Computed values

SevenNet-l3i5 (machine-learned potential) gives Ga₄PAsSb₂ (space group R3m, rhombohedral) a unit cell volume (hexagonal axes) of 615.4 Å³ and a number of formula units Z of 3.
r²SCAN gives Cu₂MgSiTeSe₃ (space group Cm, monoclinic) a volume of the unit cell (Z = 2) of 372.0 Å³.
optB88-vdW predicts that PbP (space group P4/mmm, tetragonal) has a cell volume of 52.54 Å³ and a number of atoms in the cell of 2.
r2SCAN+rVV10 gives KLiBe₂F₆ (space group P1, triclinic) a unit-cell volume of 251.2 Å³ and a number of formula units Z of 2.
rev-vdW-DF2 predicts that Y₄As₃ (space group R3̄m, rhombohedral) has a unit-cell volume (hexagonal axes, 21 atoms) of 552.5 Å³.
PET-OMat-S (machine-learned potential) gives MgSn₂HgTe₄ (space group P2/m, monoclinic) a unit-cell volume of 243.5 Å³ and a number of formula units Z of 1.
r2SCAN+U gives NiTi₂O₂(PO₄)₂ (space group P2₁/c, monoclinic) a unit-cell volume of 344.4 Å³ and a number of formula units Z of 2.
r²SCAN predicts that WCrRh₆ (space group P6̄m2, hexagonal) has a unit cell volume (Z = 1) of 110.5 Å³.
PBEsol predicts that MoI₂ (space group Cmce, orthorhombic) has a conventional cell volume (72 atoms) of 2552 Å³.
PBEsol predicts that chalcopyrite AgAlSe₂ (space group I4̄2d, tetragonal) has a volume of the conventional unit cell of 385.2 Å³ and a number of formula units Z of 4.
PET-OMat-S (machine-learned potential) gives RuPtNi₂Ge₂ (space group P4mm, tetragonal) a unit-cell volume of 81.45 Å³, a number of formula units Z of 1 and a volume per atom of 13.58 Å³.
PET-MAD-S 1.6 (machine-learned potential) gives LiBC (space group P63/mmc) a conventional cell volume of 45.20 Å³ and a number of atoms in the cell of 6.
r2SCANh gives Cd₂TlAsTe (space group P3m1, trigonal) a unit cell volume (Z = 1) of 150.1 Å³ and a volume per atom of 30.01 Å³.
r²SCAN predicts that Ti3Fe2Ga3 (space group P-62m) has a unit-cell volume (8 atoms) of 113.7 Å³.
PBEsol predicts that As4Te3 (space group R-3m) has a cell volume (hexagonal axes, 21 atoms) of 522.0 Å³.
MACE-MPA-0 (machine-learned potential) predicts that Pt3Co5Si8 (space group Cm) has a unit cell volume (32 atoms) of 417.7 Å³ and a volume per atom of 13.05 Å³.